DFT results

| Compound | Space group | Method | Conventional cell volume [Å³] | Number of formula units Z | Volume per atom [Å³] |
|---|---|---|---|---|---|
| pyrite-type SiAs2 | Pa-3 | r2SCAN meta-GGA | 222.0 | 4 | 18.50 |